Within r2SCAN+rVV10, C14H13NO2 [P-1] is found to have an elastic constant (C45) of -1.7 GPa, an elastic constant (C46) of -1.9 GPa and an elastic constant (C56) of 0.5 GPa.
Mo2TiSr3O9 [C2] was studied in r2SCAN+U and PBEsol+U, where its elastic constant (C46) equals -19.3 GPa.
γ-barium pentafluoroaluminate was studied in DFT (r2SCAN), where its elastic constant (C44) equals 30.1 GPa, its elastic constant (C55) equals 26.7 GPa, its elastic constant (C66) equals 24.0 GPa, its elastic constant (C15) equals 0.3 GPa, its elastic constant (C25) equals -1.2 GPa and its elastic constant (C35) equals 1.3 GPa.
Within DFT (r2SCAN), CsCOF3 (cesium trifluoromethoxide) [P2_1/c] is found to have an elastic constant (C11) of 20.7 GPa, an elastic constant (C12) of 11.0 GPa, an elastic constant (C13) of 17.0 GPa, an elastic constant (C22) of 22.2 GPa, an elastic constant (C23) of 8.2 GPa and an elastic constant (C33) of 24.2 GPa.
BiBaAs [P2_1/m] was studied in r2SCAN+rVV10, where its elastic constant (C44) equals 13.4 GPa, its elastic constant (C55) equals 21.7 GPa, its elastic constant (C66) equals 20.2 GPa, its elastic constant (C15) equals -3.5 GPa, its elastic constant (C25) equals -0.4 GPa and its elastic constant (C35) equals 1.9 GPa.
PdF5 [C2/c] was studied in r2SCAN+rVV10, where its elastic constant (C44) equals 10.8 GPa, its elastic constant (C55) equals 27.0 GPa, its elastic constant (C66) equals 11.9 GPa, its elastic constant (C15) equals -4.7 GPa, its elastic constant (C25) equals -0.9 GPa and its elastic constant (C35) equals -26.5 GPa.
Within r2SCAN+rVV10, CuC3NH4I [P-1] is found to have an elastic constant (C24) of 8.5 GPa, an elastic constant (C25) of 2.3 GPa, an elastic constant (C26) of 9.2 GPa, an elastic constant (C34) of 16.9 GPa, an elastic constant (C35) of 2.6 GPa and an elastic constant (C36) of 0.5 GPa.
Pt2HfScLa2 [Ibam] was studied in DFT (r2SCAN), where its elastic constant (C44) equals 12.0 GPa, its elastic constant (C55) equals 35.0 GPa and its elastic constant (C66) equals 12.2 GPa.
Within r2SCAN+U+rVV10, Cs2WBr6 [Fm-3m] is found to have an elastic constant (C11) of 20.1 GPa, an elastic constant (C12) of 13.3 GPa and an elastic constant (C44) of 11.4 GPa.
Within DFT (r2SCAN), SnGa4S7 [Pc] is found to have an elastic constant (C11) of 86.1 GPa, an elastic constant (C12) of 18.0 GPa, an elastic constant (C13) of 11.6 GPa, an elastic constant (C22) of 64.7 GPa, an elastic constant (C23) of 15.3 GPa and an elastic constant (C33) of 71.9 GPa.
C12H24CdN10O10 [P-1] was studied in r2SCAN+rVV10, where its elastic constant (C45) equals -6.2 GPa, its elastic constant (C46) equals 0.9 GPa and its elastic constant (C56) equals -2.1 GPa.
Within DFT (r2SCAN), ZnAg2 [C2/m] is found to have an elastic constant (C44) of 46.7 GPa, an elastic constant (C55) of 30.1 GPa, an elastic constant (C66) of 27.0 GPa, an elastic constant (C15) of -18.0 GPa, an elastic constant (C25) of -5.7 GPa and an elastic constant (C35) of 25.4 GPa.